DFT results

K$_4$AgBiTe (R3m), neutral Ag vacancy, under silver-rich conditions | r²SCAN+rVV10 | E$_{form}$: 0.6 eV
NaCoGaF$_6$ (P$\bar{3}$1c) | r²SCAN+U | local magnetic moment on Co: 2.65 μ_B
BeSnSb$_2$ (I$\bar{4}$2d) | Boltzmann equation in r²SCAN+rVV10 | wave-like tunneling fraction of the lattice thermal conductivity at room temperature from the Boltzmann transport equation with r2SCAN: 0.43 % | max-to-min anisotropy ratio of the phonon thermal conductivity at room temperature from r²SCAN BTE calculations: 1.15 | minimum principal component of κ$_{ph}$(300 K) from the BTE at the r²SCAN level: 18.27 W m⁻¹ K⁻¹ | average phonon broadening relative to mode frequency at room temperature from the BTE with the r2SCAN functional: 0.45 % | mean phonon thermal conductivity κ$_{ph}$ at room temperature calculated using r2SCAN with van der Waals corrections: 20.07 W m⁻¹ K⁻¹
Cu$_6$SnWSe$_8$ (F$\bar{4}$3m) | DFT-LDA | heat of formation: -0.3 eV/atom
anti-ThCr2Si2-type La$_2$BiO$_2$, +0.8% (001) biaxial strain | DFT (PBEsol) | volume per atom: 23 A^3/atom
Zr2Ru3Sb2 (R3m), (01-12) surface, ending in Ru over 2 Zr, from the bulk band edges | HSE06 hybrid DFT | surface IP: 3.7 eV
Rh$_2$Fe$_3$ (I4/mmm) | DFT (PBEsol) | minimum optical phonon frequency ω$_{min}$ at the Γ point (imaginary modes negative): 127.5 1/cm
BaMgAuGa$_2$ (Imm2) | PET-OMat-S (machine-learned potential) | B$_0$: 46 GPa
Pd$_3$Ag$_4$Bi (I4/mmm) | r2SCAN meta-GGA | ε′(633 nm): -9.7 | imaginary permittivity ε″ at 633 nm: 16
Y$_3$Fe$_4$Ga$_4$ (I$\bar{4}$2m), neutral Ga vacancy, 33-atom supercell, elemental reference states | r2SCAN meta-GGA (remark: doubtful: the cells may differ in a second way, such as a distortion that only some of them made, so their differences needn't come from the stated change) | E$_{form}$: 1.8 eV
Au$_6$Zn (P4/mmm) | r2SCAN meta-GGA | Drude plasma frequency: 6.33 eV | rms Fermi velocity ⟨v_F²⟩^(1/2): 10.5 ×10⁵ m/s | ρ·λ: 13.8 ×10⁻¹⁶ Ω m² | minimum plasma frequency: 6.06 eV | ħω_p (max): 6.84 eV | ρλ product along the best axis: 11.9 ×10⁻¹⁶ Ω m²
CaB5O7F3 (Cmc21), holes | HSE06 + spin-orbit coupling | 900 K Seebeck coefficient when doped to 1e+18 carriers per cubic centimeter: 800 μV K⁻¹ | 900 K Seebeck coefficient when doped to 1e+19 carriers per cubic centimeter: 601 μV K⁻¹ | 900 K Seebeck coefficient when doped to 1e+20 carriers per cubic centimeter: 403 μV K⁻¹ | 900 K Seebeck coefficient when doped to 1e+21 carriers per cubic centimeter: 206 μV K⁻¹
Hg4MgSe2Te3 (Imm2) | PET-OMat-S (machine-learned potential) | minimum optical phonon frequency ω$_{min}$ at the Γ point (imaginary modes negative): 20.91 1/cm
NiMnSb (110) on a ScAlN$_2$ (010) [wurtzite (10-10)] substrate | r²SCAN+rVV10 | minimum interfacial distance: 1.98 Å | interface dipole potential: 1.78 eV
BP (110) on an AlInP$_2$ (112) [zincblende (110)] substrate | r²SCAN+rVV10 | work of separation: 1.68 J m-2 | minimum interfacial distance: 1.96 Å | interface dipole potential: 0.85 eV
Zr$_3$BS$_2$ (C2/m) | r2SCAN meta-GGA | stiffness matrix element C$_{44}$: 98.0 GPa | stiffness matrix element C$_{55}$: 101 GPa | stiffness matrix element C$_{66}$: 82.7 GPa | stiffness matrix element C$_{15}$: -27.2 GPa | stiffness matrix element C$_{25}$: 29.7 GPa | stiffness matrix element C$_{35}$: 2.2 GPa